Calculated properties

CaAg₂BiSb [P4/nmm] was studied in r²SCAN+rVV10, where its lightness in the CIE L*a*b* color space equals 72, its a* (CIELAB colour) equals 1, its b* value equals -7 and its C*ab equals 7. VBeH [Cmcm] was studied in r2SCAN meta-GGA, where its lightness in the CIE L*a*b* color space equals 79, its a* (CIELAB colour) equals 2, its b* value equals 3 and its C*ab equals 4. La₂RuGa [P2₁/m] was studied in r2SCAN meta-GGA, where its lightness in the CIE L*a*b* color space equals 79, its a* (CIELAB colour) equals 1, its b* value equals -1 and its C*ab equals 1. Within r2SCAN meta-GGA, Cu4AgAu3 [I4/mmm] is found to have a lightness in the CIE L*a*b* color space of 85, an a* (CIELAB colour) of 2, a b* value of 11 and a C*ab of 11. Within r2SCAN meta-GGA, BaSrPd₂Tl₄ [Amm2] is found to have a lightness in the CIE L*a*b* color space of 79, an a* (CIELAB colour) of -1, a b* value of 0.00 and a C*ab of 1. WRhIr₂ [Ama2] was studied in r2SCAN meta-GGA, where its lightness in the CIE L*a*b* color space equals 82, its a* (CIELAB colour) equals -1, its b* value equals -1 and its C*ab equals 2. Y2Au2GeSi [P-6m2] was studied in r2SCAN meta-GGA, where its lightness in the CIE L*a*b* color space equals 75, its a* (CIELAB colour) equals 2, its b* value equals 11 and its C*ab equals 11. VMoRu₂ [P4/mmm] was studied in r2SCAN meta-GGA, where its lightness in the CIE L*a*b* color space equals 84, its a* (CIELAB colour) equals 1, its b* value equals 0.00 and its C*ab equals 1. Hf₆Ru₇Ga₁₆ [Fm3̄m] was studied in r2SCAN meta-GGA, where its lightness in the CIE L*a*b* color space equals 77, its a* (CIELAB colour) equals -3, its b* value equals 9 and its C*ab equals 9. Y₂HfPt₂ [P4/mbm] was studied in r2SCAN meta-GGA, where its lightness in the CIE L*a*b* color space equals 79, its a* (CIELAB colour) equals -2, its b* value equals 5 and its C*ab equals 6. Within r²SCAN+rVV10, Y₈SbP₃Te₄ [R3̄m] is found to have a lightness in the CIE L*a*b* color space of 60, an a* (CIELAB colour) of -1, a b* value of -3 and a C*ab of 3. Within r2SCAN meta-GGA, LaAlGe [P6̄m2] is found to have a lightness in the CIE L*a*b* color space of 72, an a* (CIELAB colour) of 7, a b* value of 4 and a C*ab of 8.